{"compound": "trigonal TiTa2Nb3N6", "space_group": "P3m1", "method": "DFT (r2SCAN)", "unit cell volume [Å³]": 127.8, "number of atoms in the cell": 12}
{"compound": "monoclinic Zn3AsBr3", "space_group": "Pm", "method": "r²SCAN+rVV10", "volume of the unit cell [Å³]": 186.5, "number of atoms in the cell": 7}